Calculated properties

Q: What does r²SCAN give for ZrTi₂Pd₄As₄ (No. 6)?
A: The Zr 4d electron count per atom (filled states) is 3.0, the EF-referenced center of mass of the occupied Zr 4d partial DOS is -3.02 eV, the Ti 3d electron count per atom (filled states) is 2.9, the EF-referenced center of mass of the occupied Ti 3d partial DOS is -2.17 eV, the Pd 4d electron count per atom (filled states) is 9.2 and the EF-referenced center of mass of the occupied Pd 4d partial DOS is -3.77 eV.

Q: What does r²SCAN give for Hf₄AlGe₇ (No. 119)?
A: The Hf 5d electron count per atom (filled states) is 3.3, the EF-referenced center of mass of the occupied Hf 5d partial DOS is -2.94 eV, the Al 3p electron count per atom (filled states) is 2.0, the EF-referenced center of mass of the occupied Al 3p partial DOS is -4.25 eV, the Ge 4s electron count per atom (filled states) is 1.3 and the EF-referenced center of mass of the occupied Ge 4s partial DOS is -9.09 eV.

Q: What does r²SCAN give for Zr4AuGa (P4/mcc)?
A: The Zr 4d electron count per atom (filled states) is 3.1, the EF-referenced center of mass of the occupied Zr 4d partial DOS is -1.19 eV, the Au 5d electron count per atom (filled states) is 9.4, the EF-referenced center of mass of the occupied Au 5d partial DOS is -5.62 eV, the Ga 4s electron count per atom (filled states) is 1.1 and the EF-referenced center of mass of the occupied Ga 4s partial DOS is -6.43 eV.

Q: What does r2SCAN+rVV10 give for K2Zr(C2O4)3·2H2O (C2/c)?
A: The K 3p electron count per atom (filled states) is 6.0, the occupied K 3p band center relative to the valence band maximum is -10.53 eV, the Zr 4d electron count per atom (filled states) is 1.7, the occupied Zr 4d band center relative to the valence band maximum is -4.44 eV, the H 1s electron count per atom (filled states) is 0.4 and the occupied H 1s band center relative to the valence band maximum is -6.31 eV.

Task: estimate the r2SCAN+U result for KPuIrO₆ (No. 74).
Answer: Ir 5d electron count per atom (filled states) 6.2, EF-referenced center of mass of the occupied Ir 5d partial DOS -4.61 eV, O 2p electron count per atom (filled states) 4.6 and EF-referenced center of mass of the occupied O 2p partial DOS -3.52 eV

Q: What does r²SCAN give for SrMgPd₂Zn₂ (No. 164)?
A: The Pd 4d electron count per atom (filled states) is 9.7, the EF-referenced center of mass of the occupied Pd 4d partial DOS is -3.05 eV, the Zn 3d electron count per atom (filled states) is 10 and the EF-referenced center of mass of the occupied Zn 3d partial DOS is -7.32 eV.

Q: What does r²SCAN give for LaFeRhP₂ (No. 119)?
A: The La 5d electron count per atom (filled states) is 2.2, the EF-referenced center of mass of the occupied La 5d partial DOS is -2.92 eV, the La 4f electron count per atom (filled states) is 0.2, the EF-referenced center of mass of the occupied La 4f partial DOS is -1.97 eV, the Fe 3d electron count per atom (filled states) is 6.8 and the EF-referenced center of mass of the occupied Fe 3d partial DOS is -2.53 eV.

Task: estimate the r2SCAN+rVV10 result for Ca₂YPaSb₄ (No. 10).
Answer: Sb 5p electron count per atom (filled states) 4.1 and occupied Sb 5p band center relative to the valence band maximum -1.71 eV

Q: What does r²SCAN give for SrAlSiN₃ (No. 4)?
A: The Al 3p electron count per atom (filled states) is 0.9, the occupied Al 3p band center relative to the valence band maximum is -3.75 eV, the Si 3p electron count per atom (filled states) is 1.2, the occupied Si 3p band center relative to the valence band maximum is -4.62 eV, the N 2p electron count per atom (filled states) is 4.6 and the occupied N 2p band center relative to the valence band maximum is -2.89 eV.

Task: estimate the r2SCAN+rVV10 result for K₃NaAg₂P₂ (No. 6).
Answer: K 3p electron count per atom (filled states) 6.0, occupied K 3p band center relative to the valence band maximum -14.41 eV, Ag 4d electron count per atom (filled states) 9.8, occupied Ag 4d band center relative to the valence band maximum -4.21 eV, P 3p electron count per atom (filled states) 4.5 and occupied P 3p band center relative to the valence band maximum -1.19 eV

Task: estimate the r2SCAN+rVV10 result for C₁₄H₁₀ClN₃S (No. 2).
Answer: C 2p electron count per atom (filled states) 2.7, occupied C 2p band center relative to the valence band maximum -4.99 eV, H 1s electron count per atom (filled states) 0.7, occupied H 1s band center relative to the valence band maximum -6.01 eV, N 2p electron count per atom (filled states) 3.3 and occupied N 2p band center relative to the valence band maximum -5.85 eV

Q: What does r2SCAN+U give for Cs₃NpO₂Cl₄ (No. 15)?
A: The O 2p electron count per atom (filled states) is 4.4, the occupied O 2p band center relative to the valence band maximum is -3.19 eV, the Cl 3p electron count per atom (filled states) is 5.6 and the occupied Cl 3p band center relative to the valence band maximum is -2.13 eV.